DFT results

Calculations on IrO₃ (space group Pnna) with DFT (r2SCAN) yield a G-modulus of 41 GPa and a tensile modulus of 107 GPa.
With DFT (r2SCAN), we obtain for V₂Mg₃O₈ (space group R3̄m) a G-modulus of 70.8 GPa, a tensile modulus of 179 GPa, a Poisson's ratio σ of 0.26, a mass density of 3.53 g/cm^3, a hydrostatic bulk modulus of 125 GPa and a universal anisotropy index A^U of 0.08. Experiment gives V2Mg3O8 (orthorhombic, Cmce) a density of 3.473 g/cm³ (calculated crystallographic density).
With r²SCAN+rVV10, we obtain for AgY₄Te₂Se (space group P2/m) a G-modulus of 30.9 GPa, a tensile modulus of 80.4 GPa, a Poisson's ratio σ of 0.30, a mass density of 6.13 g/cm^3, a hydrostatic bulk modulus of 67.1 GPa and a universal anisotropy index A^U of 2.2.
With DFT (r2SCAN), we obtain for In₄Ni₂Dy₅ (space group Pbam) a G-modulus of 39.6 GPa, a tensile modulus of 101 GPa, a Poisson's ratio σ of 0.27, a mass density of 9.11 g/cm^3, a hydrostatic bulk modulus of 72.8 GPa and a universal anisotropy index A^U of 0.48.
Calculations on Ir₂RuY₃ (space group P3̄m1) with DFT (r2SCAN) yield a G-modulus of 58.8 GPa, a tensile modulus of 154 GPa, a Poisson's ratio σ of 0.31, a mass density of 10.5 g/cm^3, a hydrostatic bulk modulus of 134 GPa and a universal anisotropy index A^U of 0.00.
Calculations on Au₄HfSc (space group P4/mmm) with DFT (r2SCAN) yield a G-modulus of 60.2 GPa, a tensile modulus of 160 GPa, a Poisson's ratio σ of 0.33, a mass density of 15.3 g/cm^3, a hydrostatic bulk modulus of 152 GPa and a universal anisotropy index A^U of 1.7.
Calculations on Bi₂Rh₃La₂ (space group I2₁3) with DFT (r2SCAN) yield a G-modulus of 27 GPa and a tensile modulus of 72 GPa.
With DFT (r2SCAN), we obtain for Zn₂ZrSc₂ (space group Cmcm) a G-modulus of 42.1 GPa, a tensile modulus of 108 GPa, a Poisson's ratio σ of 0.29, a mass density of 5.31 g/cm^3, a hydrostatic bulk modulus of 84.5 GPa and a universal anisotropy index A^U of 1.5.